First-principles data

Compound	Space group	Method	Result
K4MgNp3O12	#229	r2SCAN	unit cell volume (Z = 2) 592.4 Å³
NbGeAs	#129	MACE-MPA-0 (machine-learned potential)	unit cell volume (Z = 2) 103.8 Å³
Ba2InSbSe5	#36	PBEsol	unit cell volume 1052 Å³; number of atoms in the cell 36
NiCrTe2	#14	r2SCAN+rVV10	unit cell volume (16 atoms) 354.9 Å³
WMoSe6	#123	PBE	unit cell volume 241.8 Å³; number of formula units Z 1
TaNbWC3	#42	MACE-MPA-0 (machine-learned potential)	unit cell volume 265.8 Å³; number of atoms in the cell 24
stannite Cu2CdSiTe4	I-42m	r2SCAN+rVV10	unit cell volume 440.8 Å³; number of atoms in the cell 16
MgGeSe2	#164	HSE06	unit cell volume 87.32 Å³; number of atoms in the cell 4; volume per atom 21.83 Å³
ordered Ge0.4Si0.6C	#44	LDA	unit cell volume (20 atoms) 236.0 Å³; volume per atom 11.80 Å³
HfZrSi2O8	#119	SevenNet-l3i5 (machine-learned potential)	unit cell volume 267.7 Å³; number of formula units Z 2
Li3Au3H4F2	#8	PBEsol	unit cell volume (Z = 2) 265.4 Å³
Ni4GeSi3	#6	PET-OMat-S (machine-learned potential)	unit cell volume 99.95 Å³; number of formula units Z 1